Computed values

r2SCAN meta-GGA gives Sc3SbTe3 [Pm-3m] a mass density of 5.34 g/cc, a decomposition energy (negative if stable) of 110 meV/atom, an E_coh of 4.30 eV atom⁻¹ and a DOS at E_F of 0.20 per eV per atom.
r2SCAN meta-GGA gives CaCN₂ (calcium carbodiimide) [R-3m, rhombohedral] a mass density of 2.30 g/cc and an E_coh of 5.84 eV atom⁻¹. In the lab, it shows a density of 2.29 g/cm³ (hexagonal, 298 K).
r2SCAN+rVV10 predicts that ScTe3 [P21/m] has a mass density of 5.94 g/cc, a decomposition energy (negative if stable) of 99 meV/atom, an E_coh of 3.73 eV atom⁻¹ and a DOS at E_F of 0.29 per eV per atom.
r2SCAN meta-GGA gives Mn3CrSe6 [R-3] a mass density of 5.44 g/cc, a decomposition energy (negative if stable) of 42 meV/atom, an E_coh of 3.60 eV atom⁻¹ and a DOS at E_F of 0.36 per eV per atom.
a learned potential predicts that non-crystalline Se₀.₆₂Ge₀.₃₈ has a ρ of 4.279 g/cc, an atomic density (N) of 33.661 atoms/nm³ and a ⟨CN⟩ of 2.768.
r2SCAN+rVV10 gives non-crystalline Se₀.₅Sb₀.₂₄Ga₀.₁₉S₀.₀₇ (remark: a learned potential made the glass) a ρ of 4.949 g/cc, an E of 26.679 GPa, a CN_avg of 2.863, a mean bond length ⟨d⟩ of 2.533 Å and an energy of formation of -0.383 eV atom⁻¹.
r2SCAN+rVV10 predicts that non-crystalline Bi₀.₅₃Ba₀.₃₁Hf₀.₁₆O₁.₄₂ (remark: a learned potential made the glass) has a ρ of 7.220 g/cc, an E of 40.932 GPa, a mean cation coordination number of 5.237, a mean bond length ⟨d⟩ of 2.392 Å and an energy of formation of -2.212 eV atom⁻¹.
r2SCAN+rVV10 predicts that non-crystalline Ge₀.₅₅Si₀.₄₅O₂ (remark: a learned potential made the glass; the cells have voids) has a ρ of 2.96 g/cc.
r2SCAN+rVV10 predicts that Y2TaPdS6 [Pnnm] has a mass density of 5.37 g/cc, a decomposition energy (negative if stable) of 136 meV/atom, an E_coh of 5.53 eV atom⁻¹ and a DOS at E_F of 0.18 per eV per atom.
r2SCAN meta-GGA predicts that Hf₆C₅S [C2/m, monoclinic] has a mass density of 12.11 g/cc, an E_coh of 7.76 eV atom⁻¹ and a DOS at E_F of 0.202 per eV per atom.
r2SCAN+U predicts that Sr₄CoTaO₈ [Cmmm, orthorhombic] has a mass density of 6.34 g/cc and a decomposition energy (negative if stable) of -26 meV/atom.
r2SCAN meta-GGA gives AgCuGa₂O₄ [P-6m2, hexagonal] a mass density of 6.78 g/cc, a decomposition energy (negative if stable) of 29 meV/atom and an E_coh of 4.41 eV atom⁻¹.
DFT (PBEsol) predicts that CaGdSeS [P4mm] (remark: not the ground state) has a mass density of 5.579 g/cc, an average nearest-neighbor distance of 2.787 Å, an a of 4.019 Å, a unit cell dimension c of 11.37 Å and a mean distance between the gadolinium site and the 6 closest atoms of 2.842 Å.
r2SCAN+rVV10 predicts that KLiBa₂(O₂)F₄ [Cmc2₁, orthorhombic] has a mass density of 4.21 g/cc, a decomposition energy (negative if stable) of 165 meV/atom and an E_coh of 4.63 eV atom⁻¹.
r2SCAN meta-GGA predicts that Mn2Ga3 [P4/m] has a mass density of 7.33 g/cc, a decomposition energy (negative if stable) of 29 meV/atom, an E_coh of 3.17 eV atom⁻¹ and a DOS at E_F of 0.30 per eV per atom.
r2SCAN meta-GGA gives BAl6N6Sb [R3m] a mass density of 3.751 g/cc, an average nearest-neighbor distance of 1.881 Å, an a of 3.029 Å, a unit cell dimension c of 63.26 Å and an avg. 1NN shell distance (N site) of 1.851 Å.
r2SCAN+rVV10 predicts that La₂SnO₅ [P-1, triclinic] has a mass density of 6.86 g/cc, a decomposition energy (negative if stable) of 47 meV/atom and an E_coh of 6.37 eV atom⁻¹.
r2SCAN+rVV10 predicts that non-crystalline Zn₀.₃₁Mg₀.₃In₀.₂₉Ga₀.₁O₁.₂ (remark: a learned potential made the glass) has a ρ of 5.38 g/cc.
r2SCAN meta-GGA predicts that Ta₆GeBi [P4/mmm, tetragonal] has a mass density of 15.44 g/cc, a decomposition energy (negative if stable) of 197 meV/atom, an E_coh of 6.71 eV atom⁻¹ and a DOS at E_F of 0.43 per eV per atom.
r2SCAN meta-GGA gives Zr₄Se₃S [I4mm, tetragonal] a mass density of 6.515 g/cc, an average nearest-neighbor distance of 2.697 Å, an a of 5.144 Å, a unit cell dimension c of 12.21 Å, an average distance from S to its 6 nearest neighbors of 2.792 Å and an average distance from Se to its 6 nearest neighbors of 2.837 Å.
r2SCAN meta-GGA predicts that TiW₂Ni [P4/mmm, tetragonal] has a mass density of 13.53 g/cc, a decomposition energy (negative if stable) of 62 meV/atom, an E_coh of 6.48 eV atom⁻¹ and a DOS at E_F of 0.63 per eV per atom.
r2SCAN meta-GGA gives Y₁₂Cu₅In [Immm, orthorhombic] a mass density of 5.32 g/cc, a decomposition energy (negative if stable) of 10 meV/atom, an E_coh of 4.18 eV atom⁻¹ and a DOS at E_F of 0.76 per eV per atom.
r2SCAN meta-GGA predicts that Ta5B3 [Cmcm] has a mass density of 14.95 g/cc, a decomposition energy (negative if stable) of 26 meV/atom, an E_coh of 7.96 eV atom⁻¹ and a DOS at E_F of 0.35 per eV per atom.
r2SCAN meta-GGA predicts that NiPdP [P4/nmm, tetragonal] (remark: elastically unstable) has a mass density of 8.46 g/cc.